Computed values

r²SCAN predicts that Zn$_3$Ga$_2$N$_5$ in P-3m1, No. 164 (without spin polarization) has a volume per atom of 13.4 A^3/atom. HSE gives Ge in P43212 (+1.5% biaxial strain in the (001) plane) a theoretical energy band gap of 0.79 eV. r²SCAN gives Ti3PdZn2 in Pmmm a bulk elastic modulus of 129 GPa. LDA gives MgCd$_2$Sn$_3$O$_6$ in P4mm, No. 99 (remark: doubtful: it includes the strain energy of another functional's geometry) a formation energy of -1.26 eV atom⁻¹. r2SCAN+rVV10 gives SnSe$_2$ in R-3m, No. 166 (at a pressure of 6 GPa) a lowest optical phonon frequency at Γ (imaginary shown as negative) of 117.0 cm^-1. MS0 predicts that NbVFe in Imma, No. 74 ((010) plane strained biaxially by +2.4%) has an electronic DOS in a window of about ±0.2 eV centered on the Fermi energy of 0.883 states/eV per atom, a spin polarisation in the vicinity of the Fermi level of 5.62 % and a highest spin moment of any atom of 1.097 μ_B. r²SCAN gives PtAuBi in F-43m a plasma frequency of 6.24 eV, a root-mean-square Fermi velocity of 9.45 ×10⁵ m/s and an interconnect figure of merit ρλ of 11.9 ×10⁻¹⁶ Ω m². r²SCAN predicts that BaZr$_2$S$_4$ in Cmcm, No. 63 has a plasma frequency of 1.81 eV, a root-mean-square Fermi velocity of 3.01 ×10⁵ m/s, an interconnect figure of merit ρλ of 51.7 ×10⁻¹⁶ Ω m², a ħω_p,min of 0.97 eV, an ω$_p$,max of 2.44 eV and a product of bulk resistivity and mean free path (ρ$_{0λ}$) along the optimal axis of 32.6 ×10⁻¹⁶ Ω m². r2SCAN+rVV10 gives amorphous SiC (density 2.539 g/cm³) (remark: a learned potential made the glass; the glass is under strong stress) a Cahill–Pohl κ$_{min}$ at 300 K of 1.5 W/mK, a Cahill–Pohl κ$_{min}$(T → ∞) of 2.3 W/mK, a longitudinal sound speed c$_L$ of 9.78 km s⁻¹ and a transverse sound speed c$_T$ of 6.39 km s⁻¹. r²SCAN predicts that Ca$_2$Pt$_3$O$_8$ in C2/m, No. 12 has a theoretical energy band gap of 1.74 eV. r²SCAN gives SrYAgSe2S in Cmcm (at 600 K) a third-order force as a percentage of the second-order force for classical thermal displacements of 30, a four-phonon scattering as a percentage of all scattering of heat-carrying phonons of 22 and a Wigner coherence term as a percentage of total κ$_L$ of 21. r²SCAN gives CaMg$_2$In$_8$ in C2/m, No. 12 an unscreened free-electron (Drude) plasma energy of 6.11 eV, a minimum unscreened plasma energy over polarizations of 5.75 eV, a position of the lowest plasmon resonance of 11.30 eV, a plasmonic quality factor −ε$_1$/ε$_2$ at 633 nm of 1.6, a fraction of incident sunlight absorbed by an opaque specimen of 16 % and a fraction of daylight transmitted by a 10-nm-thick film of 15 %. r2SCAN+U gives Ag2CoAlF7 in P-1 a volume per atom of 12.6 A^3/atom. r2SCAN+rVV10 gives In$_3$GaSb$_4$ in I-42m, No. 121 a G-modulus of 24.9 GPa, a Young's modulus (Y) of 63.7 GPa, a Poisson ratio (ν) of 0.28, a mass per unit volume of 5.67 g/cm3, a B of 48.1 GPa and an elastic anisotropy index Aᵁ of 0.55. HSE gives the Ba 3d5/2 photoelectron line of Ba$_2$InNbO$_6$ in Fm-3m, No. 225 a BE relative to the VBM of 773.09 eV. HSE gives a NbNi$_4$(001) slab in Imma, No. 74 (6.1 Å thick film) an electronic DOS in a window of about ±0.2 eV centered on the Fermi energy of 0.753 states/eV per atom. HSE predicts that C$_9$Fe$_3$O$_9$Te$_2$ in P-1, No. 2 (at a pressure of 0.5 GPa) has a theoretical energy band gap of 2.52 eV. r²SCAN gives SrCu$_2$Ag$_3$ in P6/mmm, No. 191 an electric field gradient V$_{zz}$ at Sr of 5.07 ×10²¹ V/m², an electric field gradient asymmetry η at the strontium nucleus of 0.00, an unsigned quadrupole coupling constant (QCC) of Sr of 37.4 MHz, a highest NQR transition frequency for Sr of 6.23 MHz, an electric field gradient V$_{zz}$ at Cu of -3.58 ×10²¹ V/m² and an electric field gradient asymmetry η at the copper nucleus of 0.00. LDA gives HgZn3Se4 in P3m1 a volume per atom of 23.3 A^3/atom. HSE gives PdSe$_8$Cl$_2$ in Pbca, No. 61 a theoretical smallest direct band-gap energy E$_g$,dir of 2.30 eV and a theoretical band gap with SOC of 2.20 eV. r²SCAN predicts that Sc2Ni3Pt3 in Pmmm (remark: metallic, and in good metals electrons carry most of the heat) has a K/G of 2.02, a longitudinal speed of sound of 4.99 km s⁻¹, a transverse elastic wave velocity v$_t$ of 2.72 km s⁻¹, a mean sound velocity v$_m$ of 3.04 km s⁻¹, a Debye characteristic temperature of 373 K and a minimum lattice thermal conductivity κ$_{min}$ of 0.99 W/mK. r2SCAN with HSE06 band edges gives O$_{\mathrm{i}}$ in PbSb2O6-type CaSb$_2$O$_6$ in P-31m, No. 162 a (2+/+) thermodynamic transition level above the valence band edge of 0.57 eV, a (2+/+) thermodynamic transition level below the conduction band edge of 4.21 eV, a (+/0) thermodynamic transition level above the valence band edge of 1.66 eV, a (+/0) thermodynamic transition level below the conduction band edge of 3.13 eV, a (0/2-) thermodynamic transition level above the valence band edge of 3.84 eV and a (0/2-) thermodynamic transition level below the conduction band edge of 0.94 eV. r2SCAN+rVV10 with HSE06 band edges gives Cd$_{\mathrm{Mg}}$ in MgCdTe$_2$ in I-42d, No. 122 (in the growth environment that most promotes this defect) a defect formation energy ΔH$_D$,q (q = +2, E$_F$ = E$_V$) of 0.65 eV, a defect formation energy ΔH$_D$,q (q = +1, E$_F$ = E$_V$) of 0.32 eV and a defect formation energy ΔH$_D$,q (q = 0, E$_F$ = E$_V$) of 0.00 eV. r²SCAN predicts that Rb$_2$NiS$_2$ in Immm, No. 71 has a band gap E$_g$ neglecting spin-orbit coupling (r2SCAN) of 0.98 eV.